Computed values

At the r2SCAN+rVV10 and r2SCAN level, SnH5C2PO3 [Cc, #9] shows a largest longitudinal piezoelectric stress constant of 0.47 C/m², a longitudinal d_max of 19.0 pC/N, an absolute value of the hydrostatic piezoelectric modulus dh of 16.1 pC/N, a largest longitudinal open-circuit electric field per unit uniaxial stress of 281 mV m/N, a max. thickness-mode k² of 12.4 % and a maximum TSM electromechanical coupling k² of 5.6 %.